r²SCAN+rVV10 predicts that Nb3LiO8 (P21/c) has a static dielectric constant ε0 of 33. In experiments on it, the static permittivity is 34 (ceramic, at microwave frequency).